DFT results

Task: estimate the r²SCAN result for Hf3Mn2Si4 (#12).
Answer: volume of the unit cell (18 atoms) 282.1 Å³ and volume per atom 15.67 Å³

Q: What does r²SCAN give for TiZr3SiGe (#187)?
A: The unit-cell volume (6 atoms) is 109.4 Å³ and the volume per atom is 18.24 Å³.